Compound	Symmetry	Method	Result
Sn2Au2MgSr	P-3m1	vdW-DF-cx	volume of the conventional unit cell 143.1 Å³; number of formula units Z 1
stannite-type silver zinc tin sulfide	-	DFT-r2SCAN	volume of the unit cell (16 atoms) 366.7 Å³
LaO2	C2/m	DFT-r2SCAN	cell volume 185.5 Å³; number of formula units Z 4
RbLiBeF4	Pna21	PBE0	cell volume (Z = 4) 408.8 Å³
SnHgCu2Se2Te2	Fmm2	DFT (LDA)	cell volume V 851.8 Å³; number of atoms in the cell 32
HfZnMgO4	Cm	MS-B86bl	unit cell volume (14 atoms) 183.3 Å³
MgYAuGa	F-43m	DFT-r2SCAN	cell volume V 325.7 Å³; number of atoms in the cell 16; volume per atom 20.35 Å³
GaInAg2Se4	I-42m	SevenNet-l3i5 (machine-learned potential)	unit cell volume 438.4 Å³; number of atoms in the cell 16
Al3Ga2AsSb4	Cm	DFT-PBEsol	unit cell volume 554.6 Å³; number of atoms in the cell 20
Zn2Ni4Ti3	P-3m1	DFT-r2SCAN	conventional cell volume (9 atoms) 114.6 Å³
Al7SrBaGe	P4mm	DFT-PBE	volume of the conventional unit cell 228.7 Å³; number of formula units Z 1
Al4CuRh	I422	PET-OMat-S (machine-learned potential)	conventional cell volume (Z = 2) 184.8 Å³